DFT results

At the DFT (r2SCAN) level, CrP2O8 in C2/c (at 600 K) shows a frequency below which heat is carried in 100 nm grains (50%) of 99 cm-1 and a frequency below which heat is carried in 100 nm grains (90%) of 319 cm-1.
At the DFT (r2SCAN) level, CaIn2Ni in Cmcm shows a resistivity at 300 K (a) of 15 μΩ cm, a resistivity at 300 K (b) of 25 μΩ cm and a resistivity at 300 K (c) of 10 μΩ cm.